| Formula | Space group | Functional | Perceptual lightness L* | a* (CIELAB colour) | CIELAB yellow-blue coordinate b* | Chroma in the CIE L*a*b* colour space |
|---|---|---|---|---|---|---|
| Sc5IrPt4 | P4/mmm | r2SCAN | 79 | -2 | 42 | 42 |
| AcPdSbH | P3m1 | r2SCAN | 56 | -6 | -16 | 17 |
| Ca2RhPd3Sn4 | P-4m2, tetragonal | r2SCAN | 82 | 3 | 13 | 13 |
| Cu3AsSe4 | P-43m, cubic | r2SCAN | 61 | 5 | -5 | 7 |